Computed values

crystal & space group & functional & 450 nm reflectance [%] & 550 nm reflectance [%] & 633 nm reflectance [%] & 650 nm reflectance [%] \\
\hline
Ag$_{4}$Ga$_{3}$ & R-3, no. 148 & DFT (r2SCAN) & 75 & 75 & 77 & 77 \\
Hf3AlB8 & P6/mmm & DFT (r2SCAN) & 50 & 49 & 50 & 51 \\